DFT results

When Zr4Zn3 (space group P6/mmm) is calculated with DFT-r2SCAN, the unit cell volume (Z = 1) is 131.9 Å³ and the volume per atom is 18.84 Å³.
When NaAgPbBr4 (space group Imma) is calculated with r2SCAN+rVV10, the unit cell volume (28 atoms) is 875.0 Å³ and the volume per atom is 31.25 Å³.
When Cd3ZnS4 (space group P-43m, no. 215) is calculated with DFT-PBE, the volume of the conventional unit cell is 196.0 Å³ and the number of formula units Z is 1.
We ran optB88-vdW on Sn2SiGe3 (space group P3m1, no. 156) and found that its volume of the conventional unit cell (Z = 1) is 166.8 Å³ and its volume per atom is 27.80 Å³.